At the r2SCAN+U level, CrVO3 [R32, no. 155] shows a formation energy of -2.43 eV per atom. According to PBE, CsHoSe2 [P63/mmc, no. 194] has a formation energy of -1.73 eV per atom. At the r2SCAN level, Th3Be2Si3H [P-62m, no. 189] shows a formation energy of -0.64 eV per atom. According to r2SCAN+rVV10, Hg4TaCl6 [C2/m] (no spin) has a formation energy of -1.05 eV per atom. According to r2SCAN, Li3TmCuO4 [Pmm2] has a formation energy of -2.23 eV per atom. At the r2SCAN level, NaSrCoH6 [F-43m] shows a formation energy of -0.48 eV per atom. According to PBE0, caesium hexafluorobismuthate (CsBiF6) [Fm-3m, no. 225] has a formation energy of -2.29 eV per atom. At the r2SCAN level, ScAlGe [Cmcm, no. 63] shows a formation energy of -0.64 eV per atom. At the r2SCAN+U level, MnBr2 [P-1] shows a formation energy of -1.23 eV per atom. As measured, MnBr2 (hexagonal, P-3m1) has a formation enthalpy of -384.9 kJ/mol (298 K). According to r2SCAN+D4, SbAsCl2F6 [Pmmn, no. 59] has a formation energy of -2.00 eV per atom. According to r2SCAN, Cr5Ge3 [I4/mcm, no. 140] (spin-paired calculation) has a formation energy of 0.21 eV per atom. At the r2SCAN+U level, NaNiRuO4 [Imma, no. 74] shows a formation energy of -1.36 eV per atom. According to r2SCAN, vanadium dioxide fluoride (VO2F) [Cc, no. 9] has a formation energy of -2.64 eV per atom. According to PBEsol, AgLaO2 [R-3m, no. 166] has a formation energy of -2.20 eV per atom. According to TPSS, TaTiC [P3m1] (remark: doubtful: it includes the strain energy of another functional's geometry) has a formation energy of -0.67 eV per atom. At the r2SCAN level, Ti3O5 [C2/m] shows a formation energy of -3.23 eV per atom. As measured, it has a formation enthalpy of -2461 kJ/mol (monoclinic, 298 K). According to r2SCAN, TaPdAu2 [Pmmn, no. 59] has a formation energy of -0.20 eV per atom. According to PBE, CsYZnSe3 [Cmcm, no. 63] has a formation energy of -1.44 eV per atom. According to r2SCAN, Cs2CuBeF6 [Pc, no. 7] has a formation energy of -2.83 eV per atom. At the r2SCAN level, Na2Ni3Se4 [Immm, no. 71] shows a formation energy of -0.57 eV per atom. According to r2SCAN, filled skutterudite LaOs4P12 [Im-3] has a formation energy of -0.71 eV per atom. According to r2SCAN, LaIrSi3 [I4mm, no. 107] has a formation energy of -0.89 eV per atom. At the r2SCAN level, TaMnCo2B6 [Amm2, no. 38] (spin-paired calculation) shows a formation energy of -0.31 eV per atom. At the r2SCAN+rVV10 level, NaPb2Br5 [C2/c, no. 15] shows a formation energy of -1.23 eV per atom. At the PBE level, NbO(PO4) [P4/nmm] shows a formation energy of -2.46 eV per atom. At the r2SCAN level, Hf4Ga2C3 [P-3m1, no. 164] shows a formation energy of -0.80 eV per atom. At the PBE level, Ta2ReB3 [Cmcm, no. 63] shows a formation energy of -0.60 eV per atom. According to r2SCAN, PmTaO4 [C2/c, no. 15] has a formation energy of -3.51 eV per atom. According to PBEsol, delafossite copper(I) aluminate [R-3m, no. 166] has a formation energy of -2.16 eV per atom. According to rev-vdW-DF2, 2H-tin(IV) sulfide [P-3m1, no. 164] has a formation energy of -0.44 eV per atom. Experiment gives it a formation enthalpy of -153.6 kJ/mol (298 K). At the r2SCAN level, Ca2LuF7 [Aem2, no. 39] shows a formation energy of -4.29 eV per atom. At the r2SCAN+U+rVV10 level, vacancy-ordered double perovskite Cs2WCl6 [Fm-3m] shows a formation energy of -1.74 eV per atom. Experiment gives it a formation enthalpy of -1446 kJ/mol (298 K, combustion calorimetry).